DFT results

formula	symmetry	case	method	remark	result
CaMg2AsSb	No. 156	-	PBEsol+D3	-	formation energy from the elements -0.84 eV per atom
CuMg14AlO16	No. 123	electrons as charge carriers	r2SCAN + spin-orbit coupling	The undoped crystal's own electrons and holes change the coefficient by 10 μV/K or more up to 10¹⁸ per cm³ at 900 K, and the second set's often at heavier doping and lower temperature too. Those values hang on the gap, and on giving electrons and holes the same relaxation time. r2SCAN usually makes a gap too narrow. HSE06 gives these bands a gap of 2.36 eV	Seebeck coefficient (1e+18 cm⁻³ doping, 600 K) -452 μV K⁻¹; Seebeck coefficient (1e+19 cm⁻³ doping, 600 K) -258 μV K⁻¹; Seebeck coefficient (1e+20 cm⁻³ doping, 600 K) -96 μV K⁻¹
SrLa5Au6	No. 65	-	DFT (r2SCAN)	-	Drude plasma energy ħΩ_p 4.29 eV; rms band velocity at the Fermi level 5.11 ×10⁵ m/s; product of resistivity and mean free path 14.5 ×10⁻¹⁶ Ω m²; ωp,min 4.05 eV; maximum Drude plasma frequency 4.67 eV; ρλ product along the best axis 12.2 ×10⁻¹⁶ Ω m²
W2AlC	No. 194	-	DFT (PBEsol)	-	density of states within about 0.2 eV of the Fermi energy 0.618 states/eV per atom
SrTiIrGa	F-43m	-	SevenNet-l3i5 (machine-learned potential)	-	mean atomic volume 17.8 Å³ per atom
CuB3SeS3	No. 71	-	DFT (r2SCAN)	-	compression modulus 89 GPa
NbNiSn	No. 194	-	DFT (r2SCAN)	-	L* (CIELAB colour) 75; color coordinate a* 0.00; b* (CIELAB color) 4; C* (CIELAB color) 4
TaIrAu	Imm2	-	DFT (r2SCAN)	-	44 component of the elastic stiffness tensor in Voigt notation 160 GPa; 55 component of the elastic stiffness tensor in Voigt notation 77.7 GPa; 66 component of the elastic stiffness tensor in Voigt notation 155 GPa